At the r2SCAN level, orthorhombic GePt₅ (Cmmm) shows a conventional cell volume of 182.6 Å³ and a number of formula units Z of 2.
According to r2SCAN+rVV10, Cs3Pr3NpS8 (R-3m) has a conventional cell volume (hexagonal axes, Z = 3) of 1481 Å³.
At the PET-OMat-S (machine-learned potential) level, trigonal ordered Mg₀.₅Hg₀.₅O (P3m1) shows a conventional cell volume of 60.12 Å³ and a number of atoms in the cell of 4.
At the r2SCAN level, orthorhombic GeNi₃Sc₂Si₄ (Ibam) shows a conventional cell volume (40 atoms) of 566.4 Å³ and a volume per atom of 14.16 Å³.